Simulation summary

compound	space group	case	functional	remark	result
CrScAsO6	P42nm, tetragonal	-	r²SCAN+U	-	conduction-band effective mass 6.50 m_e
hafnium titanium manganese silicide (HfTiMn3Si)	P63mc, hexagonal	-	r²SCAN	the magnetic order is undecided	magnetic moment per atom 0.21 μ_B/atom
Ni2In-type Co2Ge	-	-	r²SCAN+rVV10	-	magnetic moment per atom 0.00 μ_B/atom
BiCuOSe	P4/nmm	N on O's site	DD-RSH-CAM	-	acceptor level (0/1-) above E_v 0.00 eV; acceptor level (0/1-) below E_c 1.26 eV
Sr2Ti2SbAsOF2	I4mm	-	r²SCAN shifted to the HSE06 gap	-	calculated E_onset − E_g 0.18 eV; absorption threshold for vertical transitions at α = 10 μm⁻¹ 0.60 eV; 589 nm absorption coefficient due to k-conserving transitions 17 per μm; photovoltaic efficiency limit of a 0.5 μm film from direct optical transitions 6.1 %
LuTi4C2O4	P2/m	-	r²SCAN	-	B_0 188 GPa
BiFeOTe2	P1	-	r²SCAN	-	size of the spin moment per iron atom with spin-orbit interaction included 3.09 μB
Nb3Al5Ga6MgO24	Cm, monoclinic	-	r²SCAN	-	B_0 168 GPa
potassium iridium sulfide (KIrS2)	P-3m1, trigonal	(11-20)-oriented surface, 11.0-Å-thick slab	MS-PBEl	-	surface electron affinity 2.60 eV
Ge2SiAs3	C2/m	-	HSE06	-	calculated direct band gap 1.38 eV; calculated E_gap with SO coupling 1.19 eV
gadolinium tin oxide (Gd3SnO)	Pm-3m, cubic	-	r²SCAN	-	calculated VBM–CBM gap 0.00 eV
lanthanum iron oxide (La3FeO7)	Cmcm, orthorhombic	-	r²SCAN+U	-	d ln μ/d ln V of the magnetic moment μ 0.79; incompressibility K 109 GPa
SiAsTe3	R-3, rhombohedral	holes	HSE06+SOC	-	Seebeck coefficient S at T = 600 K and doping concentration 1e+18 cm⁻³ 615 μV K⁻¹; Seebeck coefficient S at T = 600 K and doping concentration 1e+19 cm⁻³ 417 μV K⁻¹; Seebeck coefficient S at T = 600 K and doping concentration 1e+20 cm⁻³ 220 μV K⁻¹; Seebeck coefficient S at T = 600 K and doping concentration 1e+21 cm⁻³ 60 μV K⁻¹
Li4OBr2	I4/mmm, tetragonal	+0.75% [110] uniaxial strain	LAK	-	calculated direct gap E_g,dir 5.722 eV
AgYTe2O8	I-4, tetragonal	-	r²SCAN	-	rigidity modulus 32.8 GPa; Young modulus 88.6 GPa; lateral contraction ratio ν 0.35; mass density 6.09 g/cm^3; incompressibility K 97.7 GPa; universal anisotropy factor A_U 0.73
HoO3H3	P63/m, hexagonal	-	r²SCAN	-	linear strain along a (%) per 1% increase in volume 0.44; percent change in lattice parameter c per 1% change in volume 0.12
Ca4Ag2AuIn	R-3m	-	r²SCAN	-	V_zz at the In nucleus -1.51 ×10²¹ V/m²; η_Q(In) 0.00; absolute value of the nuclear quadrupole coupling constant of indium 28.2 MHz; highest In NQR frequency 4.70 MHz
MnTi3S8	R-3m	-	r²SCAN+rVV10	-	mass density 3.22 g/cm^3; energy relative to competing phases 29 meV/atom; E_coh 4.88 eV/atom; N(E_F) 0.02 per eV per atom
copper tin telluride (Cu2SnTe3)	Imm2, orthorhombic	(0 1 0)-oriented surface, 12.9-Å-thick slab	PBEsol	-	surface energy σ 0.35 J/m^2
Nb-Pt-Cu-Al compound NbPtCuAl	F-43m, cubic	-	LDA	-	heat of formation -0.43 eV/atom
lutetium molybdenum oxide (Lu2MoO6)	I-42m, tetragonal	(1 0 1)-oriented surface, 3.9-Å-thick slab	r²SCAN+rVV10	-	surface electron affinity 3.16 eV
Cs2AgI3	Pnma	-	r²SCAN+rVV10 and r²SCAN	-	centre of the most intense infrared absorption band 69 cm-1; IR intensity of the most intense mode 41.5 km/mol; summed IR intensity ΣI_IR 206 km/mol; max. polar LO freq. 120 cm-1
scandium niobium oxide (ScNbO4)	I41/a, tetragonal	-	r²SCAN+D3(BJ)-ATM	doubtful: it includes the strain energy of another functional's geometry	heat of formation -3.36 eV/atom
Sn3GeS4	Pm, monoclinic	-	r²SCAN and r²SCAN+rVV10	-	largest linear electro-optic coefficient 2.81 pm/V; largest EO figure of merit n³r 123 pm/V; largest n³r divided by the dielectric constant along the field 4.54 pm/V